In2SSeTe (space group R3m); PBE+D3(BJ); unit-cell volume (hexagonal axes, Z = 3): 382.4 Å³
LiPdP (lithium palladium phosphide) (space group F-43m); SCAN; unit cell volume: 176.8 Å³; number of atoms in the cell: 12
CuNi3 (space group Pm-3m); revPBE; cell volume V (Z = 1): 45.46 Å³; volume per atom: 11.36 Å³
TiCu intermetallic (space group Pnma); GGA-PBE; cell volume (8 atoms): 116.3 Å³
Ca2Ag8BiSb (calcium silver bismuth antimonide) (space group P-4m2); MACE-MPA-0 (machine-learned potential); unit cell volume (12 atoms): 264.4 Å³
NiPt4 intermetallic (space group C2/m); GGA-PBEsol; unit cell volume: 142.6 Å³; number of atoms in the cell: 10
TiCo6Ge5 (space group Cmmm); SevenNet-l3i5 (machine-learned potential) (remark: doubtful: it relaxed to a cell whose proportions differ from the given one's by over 8%); unit cell volume (Z = 2): 296.9 Å³
hexagonal MgB2; CHGNet 0.3.0 (machine-learned potential); unit cell volume: 28.83 Å³; number of formula units Z: 1